Nb | optB88-vdW | isotropic transverse contraction ratio 0.451 | elastic modulus C11 240 GPa | elastic modulus C12 141 GPa | elastic modulus C13 141 GPa; vs experiment: Poisson's ratio 0.397 (293 K, isotropic aggregate), C11 247 GPa (bcc), C12 134.5 GPa (bcc)